DFT results

r2SCAN+U+rVV10 gives V3LiO6 (P1, No. 1) a shear modulus of 87 GPa and a Young's modulus of 223 GPa.
r2SCAN predicts that GaZn3Rh (P213, No. 198) has a shear modulus of 48.6 GPa, a Young's modulus of 130 GPa, a Poisson ratio of 0.33, a density of 8.60 g/cm³, a hydrostatic bulk modulus of 130 GPa and a universal anisotropy index of 0.06.
r2SCAN gives UPtGe (Imm2) a shear modulus of 51.8 GPa, a Young's modulus of 136 GPa, a Poisson ratio of 0.31, a density of 14 g/cm³, a hydrostatic bulk modulus of 116 GPa and a universal anisotropy index of 0.19.
r2SCAN+rVV10 gives ZnMgTe2 (Pmn21, No. 31) a shear modulus of 17.3 GPa, a Young's modulus of 45.9 GPa, a Poisson ratio of 0.33, a density of 4.67 g/cm³, a hydrostatic bulk modulus of 44.4 GPa and a universal anisotropy index of 0.19.
r2SCAN gives Cs3GeF7 (P4/mbm, No. 127) a shear modulus of 11.1 GPa, a Young's modulus of 29.1 GPa, a Poisson ratio of 0.32, a density of 4.60 g/cm³, a hydrostatic bulk modulus of 26.0 GPa and a universal anisotropy index of 1.8.
r2SCAN predicts that CdMg2O3 (Cc, No. 9) has a shear modulus of 37.9 GPa, a Young's modulus of 103 GPa, a Poisson ratio of 0.35, a density of 4.40 g/cm³, a hydrostatic bulk modulus of 118 GPa and a universal anisotropy index of 2.3.
r2SCAN+rVV10 predicts that HgAsP (P3m1) has a shear modulus of 13.8 GPa, a Young's modulus of 36.0 GPa, a Poisson ratio of 0.30, a density of 6.80 g/cm³, a hydrostatic bulk modulus of 25.0 GPa and a universal anisotropy index of 15.
r2SCAN predicts that Ti5HfC3 (C2/m, No. 12) has a shear modulus of 111 GPa and a Young's modulus of 278 GPa.
r2SCAN predicts that In2Ag3Rb (Cmcm, No. 63) has a shear modulus of 17 GPa and a Young's modulus of 44 GPa.
r2SCAN gives SnScLa2O (P4/mmm, No. 123) a shear modulus of 33.7 GPa, a Young's modulus of 87.2 GPa, a Poisson ratio of 0.29, a density of 6.43 g/cm³, a hydrostatic bulk modulus of 65.4 GPa and a universal anisotropy index of 2.5.
r2SCAN gives TaNb3Zn8 (P3m1) a shear modulus of 95.5 GPa, a Young's modulus of 238 GPa, a Poisson ratio of 0.25, a density of 9.26 g/cm³, a hydrostatic bulk modulus of 158 GPa and a universal anisotropy index of 0.01.
r2SCAN gives CaBi2TeO8 (Cmmm) a shear modulus of 57.9 GPa, a Young's modulus of 152 GPa, a Poisson ratio of 0.31, a density of 6.94 g/cm³, a hydrostatic bulk modulus of 133 GPa and a universal anisotropy index of 1.8.
r2SCAN gives SrCaS2O8 (P-3m1, No. 164) a shear modulus of 26.5 GPa, a Young's modulus of 69.9 GPa, a Poisson ratio of 0.32, a density of 2.99 g/cm³, a hydrostatic bulk modulus of 63.3 GPa and a universal anisotropy index of 2.3.
r2SCAN+rVV10 predicts that ScBa3Te5 (P63/mcm, No. 193) has a shear modulus of 20.7 GPa, a Young's modulus of 52.0 GPa, a Poisson ratio of 0.26, a density of 5.90 g/cm³, a hydrostatic bulk modulus of 35.3 GPa and a universal anisotropy index of 0.05.
r2SCAN+U gives MgGe4V2O12 (P1, No. 1) a shear modulus of 45.6 GPa, a Young's modulus of 120 GPa, a Poisson ratio of 0.32, a density of 4.43 g/cm³, a hydrostatic bulk modulus of 101 GPa and a universal anisotropy index of 3.1.
PBEsol predicts that Rh7Mg4Ge6 (Im-3m, No. 229) has a shear modulus of 59 GPa and a Young's modulus of 156 GPa.